DFT results

Mg-Ag-Sn compound MgAg2Sn (space group P4/mmm, tetragonal) by PET-OMAD-S (machine-learned potential) → minimum optical phonon frequency ω_min at the Γ point (imaginary modes negative) 67.22 cm^-1, average linear thermal expansion coefficient at 300 K 22.43 10⁻⁶/K, macroscopic Grüneisen parameter at 300 K 2.259, constant-pressure heat capacity (Cp) at 300 K 101.16 J/(mol K), S(298.15 K) 175.44 J/(mol K)
TeO2 (space group Ima2) by DFT (r2SCAN) → vibrational entropy S_vib at T = 50 K 10.5 J/(mol K), vibrational entropy S_vib at T = 100 K 26.7 J/(mol K), vibrational entropy S_vib at T = 200 K 54.6 J/(mol K), vibrational entropy S_vib at T = 298 K 76.5 J/(mol K), vibrational entropy S_vib at T = 600 K 122.1 J/(mol K), vibrational entropy S_vib at T = 1000 K 158.7 J/(mol K) [experimental value: TeO2 (tetragonal, P41212): standard entropy 70.1 J/(mol K) (298 K)]
YH2Br (space group P-3m1, trigonal) by r²SCAN+rVV10 → isochoric molar heat capacity at 50 K 16.8 J/(mol K), isochoric molar heat capacity at 100 K 35.6 J/(mol K), isochoric molar heat capacity at 200 K 49.2 J/(mol K), isochoric molar heat capacity at 298 K 59.2 J/(mol K), isochoric molar heat capacity at 600 K 80.8 J/(mol K), isochoric molar heat capacity at 1000 K 91.6 J/(mol K)
amorphous In0.84Si0.16O1.58 by r²SCAN+rVV10 (remark: a learned potential made the glass) → vibrational contribution to the entropy at 300 K 2.54 k_B per atom, phonon zero-point energy 67.8 meV per atom
magnesium chromium selenide MgCr4Se8 (space group F-43m, cubic) by DFT (r2SCAN) → vibrational entropy S_vib at T = 50 K 49 J/(mol K), vibrational entropy S_vib at T = 100 K 153 J/(mol K), vibrational entropy S_vib at T = 200 K 326 J/(mol K), vibrational entropy S_vib at T = 298 K 445 J/(mol K), vibrational entropy S_vib at T = 600 K 664 J/(mol K), vibrational entropy S_vib at T = 1000 K 828 J/(mol K)
rubidium copper oxide RbCuO2 (space group Cmcm, orthorhombic) by DFT (r2SCAN) → isochoric molar heat capacity at 50 K 26.0 J/(mol K), isochoric molar heat capacity at 100 K 46.0 J/(mol K), isochoric molar heat capacity at 200 K 67.2 J/(mol K), isochoric molar heat capacity at 298 K 79.6 J/(mol K), isochoric molar heat capacity at 600 K 93.6 J/(mol K), isochoric molar heat capacity at 1000 K 97.2 J/(mol K)
ordered CdTe0.5Se0.25S0.25 (space group I-42m, tetragonal) by r²SCAN+rVV10 → vibrational entropy S_vib at T = 50 K 18.4 J/(mol K), vibrational entropy S_vib at T = 100 K 39.6 J/(mol K), vibrational entropy S_vib at T = 200 K 69.0 J/(mol K), vibrational entropy S_vib at T = 298 K 87.8 J/(mol K), vibrational entropy S_vib at T = 600 K 122.0 J/(mol K), vibrational entropy S_vib at T = 1000 K 147.2 J/(mol K)
Ca2ZnGe (space group P21/m) by DFT (r2SCAN) → energy above the convex hull 32 meV per atom, cohesive energy Ec 2.94 eV per atom, N(EF) 0.07 per eV per atom, γ_bare 0.64 mJ/(mol K²), theoretical density 3.63 g cm⁻³
sodium cerium palladium selenide NaCePdSe3 (space group P21/m, monoclinic) by r²SCAN+rVV10 → energy above the convex hull 130 meV per atom, cohesive energy Ec 4.30 eV per atom, N(EF) 0.31 per eV per atom, γ_bare 4.38 mJ/(mol K²), theoretical density 5.55 g cm⁻³
ZnV4GeC2 (space group P-6m2, hexagonal) by DFT (r2SCAN) → energy above the convex hull 37 meV per atom, cohesive energy Ec 5.38 eV per atom, N(EF) 0.56 per eV per atom, γ_bare 10.48 mJ/(mol K²), theoretical density 6.43 g cm⁻³
barium rhodium arsenide Ba2Rh5As4 (space group Fmmm, orthorhombic) by DFT (r2SCAN) → energy above the convex hull 99 meV per atom, cohesive energy Ec 4.64 eV per atom, N(EF) 0.51 per eV per atom, γ_bare 13.1 mJ/(mol K²), theoretical density 8.17 g cm⁻³
Pt4Ni5 (space group I4/mmm), (100) surface, 15.6 Å film by PBEsol+DMFT → electronic specific heat coefficient 92.97 mJ/(mol K²)